Simulation summary

According to DFT (PBEsol), ZnCdGe2As4 (I-4) has a volume of the conventional unit cell of 379.3 Å³, a number of formula units Z of 2 and a volume per atom of 23.71 Å³.
At the DFT (PBEsol) level, YCoH6 (R-3m) shows a volume of the conventional unit cell (hexagonal axes, Z = 3) of 168.6 Å³.
According to PET-OMat-S (machine-learned potential), Hf5AlRh4 (P4/mmm) has a volume of the conventional unit cell (Z = 1) of 176.8 Å³.
According to DFT (r2SCAN), brownmillerite Ca2MnAlO5 has a volume of the conventional unit cell (Z = 4) of 428.8 Å³ and a volume per atom of 11.91 Å³.
At the r2SCAN+U level, Fe4Ti2O9 (P1) shows a volume of the conventional unit cell (30 atoms) of 314.1 Å³ and a volume per atom of 10.47 Å³.
At the r2SCAN+rVV10 level, Sr2AgBi2 (C2/m) shows a volume of the conventional unit cell (20 atoms) of 639.4 Å³.
According to DFT (PBEsol), CaGe4O9 (C2) has a volume of the conventional unit cell of 338.7 Å³ and a number of atoms in the cell of 28.
At the RPBE level, Y2MnCoPb2 (P-4m2) shows a volume of the conventional unit cell of 144.8 Å³ and a number of formula units Z of 1.
According to rev-vdW-DF2, InFeSeTe (P3m1) has a volume of the conventional unit cell of 203.6 Å³ and a number of formula units Z of 2.
According to SevenNet-l3i5 (machine-learned potential), Pt2Cu3Al3 (P-62m) has a volume of the conventional unit cell (8 atoms) of 115.1 Å³.
According to r2SCAN+rVV10, K2CuAuCl6 (P21/c) has a volume of the conventional unit cell (Z = 2) of 493.8 Å³.
According to DFT (r2SCAN), ScFe2Pt9 (P4/mmm) has a volume of the conventional unit cell of 180.4 Å³ and a number of formula units Z of 1.